- Li2ZrSb2 in P-3m1: r2SCAN cell volume V 115.3 Å³, number of formula units Z 1
- Rb2Be5F12 in C222: r2SCAN+rVV10 cell volume V (Z = 2) 552.1 Å³
- Sr3Mn2Al2As2O5 in I4/mmm: r2SCAN cell volume V (Z = 2) 414.7 Å³
- La3Fe7Ga2 in R-3m: r2SCAN cell volume V (hexagonal axes, 36 atoms) 629.3 Å³, volume per atom 17.48 Å³